| formula | symmetry | theory | result |
|---|---|---|---|
| Ni2In3Bi | Fmm2 | DFT-PBEsol | volume of the conventional unit cell 451.9 Å³; number of atoms in the cell 24 |
| high-cristobalite AlPO₄ | - | DFT-PBEsol | volume of the conventional unit cell 424.9 Å³; number of atoms in the cell 24 |
| Na₁₃Ni₇O₂₀ | P2/m, No. 10 | r2SCAN+U | volume of the conventional unit cell 398.4 Å³; number of formula units Z 1 |
| Ir₂SnB | Pmmn, No. 59 | DFT-r2SCAN | volume of the conventional unit cell 116.4 Å³; number of formula units Z 2 |
| Mn₃Pt | P6₃/mmc, No. 194 | MACE-MPA-0 (machine-learned potential) | volume of the conventional unit cell (Z = 2) 108.4 Å³ |
| Au₂PdAg | Fm3̄m, No. 225 | AM05 | volume of the conventional unit cell 261.1 Å³; number of atoms in the cell 16 |
| MgZnCd₄O₆ | P3m1, No. 156 | DFT-PBE | volume of the conventional unit cell (Z = 1) 183.8 Å³ |
| BaAgGa₂ | R3̄m, No. 166 | DFT-r2SCAN | volume of the conventional unit cell (hexagonal axes) 313.8 Å³; number of atoms in the cell 12 |
| Zn2BiNbN4 | Pm | DFT-PBEsol | volume of the conventional unit cell 104.9 Å³; number of formula units Z 1; volume per atom 13.11 Å³ |
| Zr3WN6 | Cmc21 | PET-OMat-S (machine-learned potential) | volume of the conventional unit cell (40 atoms) 505.5 Å³ |
| VCu₂Au₃ | P4/mmm, No. 123 | DFT-r2SCAN | volume of the conventional unit cell 90.36 Å³; number of formula units Z 1 |
| Li₄Zr₂Br₉Cl₃ | P1, No. 1 | DFT-r2SCAN | volume of the conventional unit cell 491.4 Å³; number of formula units Z 1; volume per atom 27.30 Å³ |
| CsU₂O₄F₅ | Cmcm, No. 63 | DFT-r2SCAN | volume of the conventional unit cell (Z = 8) 1837 Å³ |
| Ti₂AgC | Pmmn, No. 59 | DFT-r2SCAN | volume of the conventional unit cell 112.2 Å³; number of atoms in the cell 8 |
| ZrAl₂Si | I4/mmm, No. 139 | MS-PBEl | volume of the conventional unit cell (Z = 2) 134.7 Å³ |
| InZnRhO₄ | Imma, No. 74 | HSEsol | volume of the conventional unit cell 321.4 Å³; number of formula units Z 4 |